DFT results

Task: estimate the r²SCAN result for trigonal lutetium oxysulfide (Lu$_{2}$O$_{2}$S) (P$\bar{3}$m1).
Answer: B/G ratio 1.80, longitudinal elastic wave velocity (v$_{l}$) 5.16 km s⁻¹, shear wave velocity 2.92 km s⁻¹, v$_{m}$ 3.25 km s⁻¹, T$_{Debye}$ 389 K and minimum lattice thermal conductivity κ$_{min}$ 0.99 W/m-K